Calculated properties

Compound; Symmetry; Method; Remark; Result
sigma-phase Nb2Pt; -; r2SCAN meta-GGA; -; "cell volume V 509.7 Å³; number of formula units Z 10"
trigonal RbYS2; P-3m1; r2SCAN meta-GGA; -; unit cell volume (Z = 1) 110.8 Å³
tetragonal CrZnAl2; I-4m2; LAK; doubtful: a missing or small moment may come from starting with too little spin, or none; unit cell volume (8 atoms) 109.9 Å³
tetragonal MnFe; P4/mmm; DFT (PBEsol); doubtful; conventional cell volume (Z = 1) 20.40 Å³
tetragonal SrAu2ZnGa; I-4m2; r2SCAN meta-GGA; -; "volume of the unit cell 215.6 Å³; number of atoms in the cell 10"
monoclinic CsAlTe2; C2/c; AM05; -; volume of the conventional unit cell (16 atoms) 678.7 Å³
orthorhombic Hg4SSe2Te; Pmm2; Stillinger-Weber (force field); -; "volume of the conventional unit cell 228.9 Å³; number of formula units Z 1"
K2LiReO4; I-4; r2SCAN meta-GGA; -; "volume of the unit cell 249.1 Å³; number of atoms in the cell 16"
monoclinic Hf5ZrN6; P2/m; r2SCAN meta-GGA; -; cell volume V (Z = 1) 139.0 Å³
chalcopyrite CuGaTe2; I-42d; DFT-LDA; -; "conventional cell volume (16 atoms) 426.8 Å³; volume per atom 26.67 Å³"
cubic Nb2VMo; Fm-3m; DFT (PBEsol); -; unit-cell volume (16 atoms) 252.7 Å³
TaReS2Te2; P-6m2; PBE+D3(BJ); -; "unit-cell volume 120.2 Å³; number of formula units Z 1; volume per atom 20.03 Å³"